Calculated properties

* TlSb [P2_1/c]: r2SCAN+rVV10 total spin moment per formula unit 0.00 μB
* Bi2O(SeO3)Se [C2/m]: r2SCAN+rVV10 total spin moment per formula unit 0.00 μB
* MoSbS4 [P2_1/c]: r2SCAN+rVV10 total spin moment per formula unit 0.00 μB
* TiCrIrZn [F-43m]: PBEsol (remark: another spin order may be lower) total spin moment per formula unit 2.93 μB
* CrTh2N3 [Immm]: r2SCAN total spin moment per formula unit 0.00 μB
* Ta2Se3 [P2_1/m]: r2SCAN total spin moment per formula unit 0.00 μB
* K2MnI2Cl4 [I4/mmm]: HSE06 (remark: another spin order may be lower) total spin moment per formula unit 3.00 μB
* Ca2VTaO6 [P2_1/m]: r2SCAN total spin moment per formula unit 0.00 μB